r2SCAN+rVV10 gives SrCa3Pd in Pmn21, no. 31 an enthalpy of formation of -0.3 eV/atom. DFT (r2SCAN) gives Zn2Sc3AlO8 in R-3m an enthalpy of formation of -3.1 eV/atom. DFT-PBEsol gives BeZn2STe2 in P63mc, no. 186 an enthalpy of formation of -0.5 eV/atom. DFT (r2SCAN) gives LiThB4C4 in P4/mnc, no. 128 an enthalpy of formation of -0.3 eV/atom. r2SCAN+U predicts that Ba2FePtO6 in R-3m, no. 166 has an enthalpy of formation of -2.0 eV/atom. DFT (r2SCAN) gives MnNi6Ir2 in P-1, no. 2 an enthalpy of formation of -0.1 eV/atom. r2SCAN+U gives PbIn2CrF8 in P-1, no. 2 an enthalpy of formation of -2.5 eV/atom. DFT (r2SCAN) predicts that LaNi2Rh3 in Cmmm, no. 65 has an enthalpy of formation of -0.3 eV/atom. MACE-MPA-0 (machine-learned potential) predicts that Mg6ZnAl in Cmmm (Cmmm order) has an enthalpy of formation of 0.0 eV/atom. DFT-PBEsol gives Pd3AuSn6 in R-3m, no. 166 an enthalpy of formation of -0.4 eV/atom. TM gives Ba2ScSe4 in I4/mmm an enthalpy of formation of -1.8 eV/atom. DFT (r2SCAN) gives SrCu2F11 in I4/mcm, no. 140 an enthalpy of formation of -1.8 eV/atom.